Calculated properties

rhombohedral Ba1 Br1 N1 Sr1 (space group R-3m, no. 166) by PBEsol => εs 22.1
Ba3Pt2Zn4 (space group C2/m) by r2SCAN => plasma frequency ωp 3.72 eV, root mean square (RMS) electron velocity on the Fermi surface 4.47 ×10⁵ m/s, ρ0λ product 17.9 ×10⁻¹⁶ Ω m², min. plasma freq. 3.19 eV, largest intraband plasma frequency 4.08 eV, resistivity–mean free path product along the best axis 16.0 ×10⁻¹⁶ Ω m²